[r2SCAN] TiAl4O8 (space group C2/m, #12), temp. 300 K: κ_ph ∥ a = 11 W/m-K, b-direction phonon thermal conductivity k_ph = 31 W/m-K, κ_L,c = 14 W/m-K